Simulation summary

We ran r²SCAN on an isolated Ir solute atom in AlB2-type MgB2 (remark: it replaces Mg) and found that its solution energy E_sol at solute saturation is 0.87 eV and its solute relaxation volume is -6.0 Å³ per solute atom.
When an isolated P solute atom in C49 HfGe2 is calculated with r²SCAN (remark: it replaces Ge), the solution energy E_sol at solute saturation is 1.33 eV and the solute relaxation volume is -1.3 Å³ per solute atom.